Calculated properties

compound; symmetry; case; theory; result
TeSe₂; R3̄m; conduction electrons; HSE06 + spin-orbit coupling; "Seebeck coefficient at 300 K (doping 1e+18 per cm³) -278 μV/K; Seebeck coefficient at 300 K (doping 1e+19 per cm³) -113 μV/K; Seebeck coefficient at 300 K (doping 1e+20 per cm³) -38 μV/K"
intermetallic Pd₈AuZn₂; C2/m; -; r²SCAN; "interband ε2 (0.5 eV) 102; interband ε2 (0.75 eV) 68; interband ε2 (1 eV) 49; interband ε2 (1.25 eV) 33; interband ε2 (1.5 eV) 26; interband ε2 (2 eV) 18"
strontium beryllium arsenide (SrBeAs₂); Fmm2; -; r²SCAN; volume 21.1 Å³/atom
CoBeSi₂O₆; Ibam; -; r²SCAN+U; "energy above hull 16 meV/atom; density 2.97 g/cm³"